compound  space group  theory  result
In2S2Se  Imm2  PET-OMAD-S (machine-learned potential)  conventional cell volume (Z = 2) 266.5 Å³
Cu3In2ScO6  P-3m1  GGA-PBEsol  conventional cell volume (Z = 1) 159.8 Å³
Zn3In2O6  R3m  r2SCAN meta-GGA  unit cell volume (hexagonal axes) 419.8 Å³; number of atoms in the cell 33
WN  P63/mmc  MACE-MPA-0 (machine-learned potential)  unit cell volume 39.77 Å³; number of formula units Z 2; volume per atom 9.944 Å³
CsKH2I4  I422  GGA-PBEsol  unit-cell volume 602.7 Å³; number of formula units Z 2
Bi14Mo5O36  C2  r2SCAN meta-GGA  conventional cell volume (Z = 2) 1669 Å³
CoCu4Ge  P21/m  r2SCAN meta-GGA  unit cell volume 141.6 Å³; number of atoms in the cell 12
Sc2CrC2  C2/m  GGA-PBEsol  unit-cell volume (20 atoms) 259.8 Å³; volume per atom 12.99 Å³